r2SCAN with HSE06's shift gives a-Si₅₃O₁₀H₃₇ (at.%, mass density 1.941 g cm⁻³) (remark: a learned potential made the glass; this method failed a lab check: refractive index) a refractive index at 633 nm of 2.832.

r2SCAN with HSE06's shift predicts that a-C₅₀Si₅₀ (mass density 2.617 g cm⁻³) (remark: a learned potential made the glass; this method failed a lab check: refractive index) has a refractive index at 633 nm of 2.857.